1. orthorhombic TaSr₂KO₅ in Immm, no. 71: DFT-r2SCAN formation enthalpy -2.99 eV atom⁻¹
2. orthorhombic CdZnAs₄ in P222₁, no. 17, superlattice period 2 + 2: PET-MAD-S 1.6+D3(BJ) (machine-learned potential) formation enthalpy -0.12 eV atom⁻¹
3. Rh3Si4 in Pnma: DFT-r2SCAN formation enthalpy -0.74 eV atom⁻¹
4. hexagonal Pd₁₃Y₃B₂ in P6/mmm, no. 191: DFT-r2SCAN formation enthalpy -0.60 eV atom⁻¹